First-principles data

r2SCAN+rVV10 predicts that AsBiNa2Te4 (space group P2/m, No. 10) has an E_hull of 38 meV per atom, a cohesive energy Ec of 2.74 eV atom⁻¹, a density ρ of 5.74 g cm⁻³ and a formation enthalpy with spin-orbit coupling of -0.473 eV atom⁻¹.
r2SCAN+U+rVV10 predicts that I6NaRb2V (space group C2/m, No. 12) has an E_hull of 21 meV per atom, a density ρ of 4.23 g cm⁻³ and a formation enthalpy with spin-orbit coupling of -1.185 eV atom⁻¹.
r²SCAN gives Ag2BaF8Ge (space group P2/m, No. 10) an E_hull of 87 meV per atom, a cohesive energy Ec of 4.10 eV atom⁻¹ and a density ρ of 5.22 g cm⁻³.
r2SCAN+rVV10 gives FrSe3SmZn (space group Cmcm, No. 63) (remark: 4f levels left out) an E_hull of 0.0 meV per atom, a density ρ of 5.99 g cm⁻³ and a formation enthalpy with spin-orbit coupling of -1.626 eV atom⁻¹.
r2SCAN+rVV10 gives Cl8Tl2W (space group C2/m, No. 12) an E_hull of 93 meV per atom, a cohesive energy Ec of 3.21 eV atom⁻¹, a density ρ of 4.32 g cm⁻³ and a formation enthalpy with spin-orbit coupling of -1.032 eV atom⁻¹.
r2SCAN+rVV10 predicts that DyHoRb2Te4 (space group P2/m, No. 10) (remark: 4f levels left out) has an E_hull of 0.0 meV per atom and a density ρ of 5.75 g cm⁻³.
r²SCAN gives GeMnN2 (space group Pna2_1, No. 33) an E_hull of 7 meV per atom, a cohesive energy Ec of 4.57 eV atom⁻¹ and a density ρ of 5.46 g cm⁻³. Experiment gives GeMnN2 (Pna21) a density of 5.15 g/cm³ (MgGeN2 type, orthorhombic, hydrostatic displacement in CCl4).
r²SCAN predicts that IrO6SrTe (space group P-31c, No. 163) has an E_hull of 28 meV per atom, a cohesive energy Ec of 4.73 eV atom⁻¹, a density ρ of 6.51 g cm⁻³ and a formation enthalpy with spin-orbit coupling of -1.602 eV atom⁻¹.
r²SCAN predicts that Na3Sc3Se8Zr (space group R-3m, No. 166) has an E_hull of 0.0 meV per atom, a cohesive energy Ec of 4.54 eV atom⁻¹ and a density ρ of 4.21 g cm⁻³.
r²SCAN gives N5NbSr2W (space group Cmc2_1, No. 36) an E_hull of 21 meV per atom, a cohesive energy Ec of 5.74 eV atom⁻¹, a density ρ of 6.39 g cm⁻³ and a formation enthalpy with spin-orbit coupling of -1.076 eV atom⁻¹.
r2SCAN+U predicts that Cs2O12Pu3Ru (space group P-1, No. 2) has an E_hull of 100 meV per atom and a density ρ of 6.61 g cm⁻³.
r2SCAN+rVV10 predicts that Ba2PmInS5 (space group Cmc21) (remark: 4f levels left out) has an E_hull of 8 meV per atom and a density ρ of 4.74 g cm⁻³.
r²SCAN gives CuS3Ta (space group Pnma, No. 62) an E_hull of 0.0 meV per atom, a cohesive energy Ec of 5.06 eV atom⁻¹, a density ρ of 5.68 g cm⁻³ and a formation enthalpy with spin-orbit coupling of -0.916 eV atom⁻¹.
r2SCAN+rVV10 predicts that Br8Ca3Pb (space group P6_3mc, No. 186) has an E_hull of 18 meV per atom, a cohesive energy Ec of 3.77 eV atom⁻¹, a density ρ of 3.91 g cm⁻³ and a formation enthalpy with spin-orbit coupling of -1.943 eV atom⁻¹.
r²SCAN predicts that CdO6V2 (space group Pbcn, No. 60) has an E_hull of 22 meV per atom, a cohesive energy Ec of 5.33 eV atom⁻¹ and a density ρ of 5.17 g cm⁻³. Measurements on CdO6V2 (C2/m) find a density of 4280 kg/m³.
r²SCAN gives fersmite (CaNb2O6) an E_hull of 0.0 meV per atom, a cohesive energy Ec of 6.68 eV atom⁻¹ and a density ρ of 4.72 g cm⁻³. Experimentally, it has a density of 4.76 g/cm³ (from XRD lattice parameters).
r2SCAN+rVV10 predicts that C15H11NO3 (space group P-1, No. 2) has an E_hull of 173 meV per atom, a cohesive energy Ec of 5.38 eV atom⁻¹ and a density ρ of 1.55 g cm⁻³.
r2SCAN+U predicts that RbCr(SO4)2 (space group P-3) has an E_hull of 0.0 meV per atom and a density ρ of 3.27 g cm⁻³.
r²SCAN predicts that LiBa2TcN4 (space group P21/m) has an E_hull of 0.0 meV per atom, a cohesive energy Ec of 4.78 eV atom⁻¹ and a density ρ of 5.29 g cm⁻³.
r2SCAN+rVV10 gives Br2GdH (space group P6_3/mmc, No. 194) an E_hull of 0.0 meV per atom, a cohesive energy Ec of 4.14 eV atom⁻¹ and a density ρ of 5.85 g cm⁻³.
r²SCAN gives C6Cs2KN6Rh (space group P2_1/c, No. 14) an E_hull of 1 meV per atom, a cohesive energy Ec of 5.41 eV atom⁻¹ and a density ρ of 2.62 g cm⁻³.
r2SCAN+rVV10 predicts that BaMg2P2 (space group P-3m1, No. 164) has an E_hull of 0.0 meV per atom, a cohesive energy Ec of 3.72 eV atom⁻¹ and a density ρ of 3.31 g cm⁻³.
r2SCAN+U predicts that As2HfMnO8 (space group I-4m2, No. 119) has an E_hull of 6 meV per atom, a density ρ of 6.05 g cm⁻³ and a formation enthalpy with spin-orbit coupling of -2.200 eV atom⁻¹.
r²SCAN predicts that NaPrS2 (space group R-3m, No. 166) (remark: 4f levels left out) has an E_hull of 0.0 meV per atom and a density ρ of 3.80 g cm⁻³.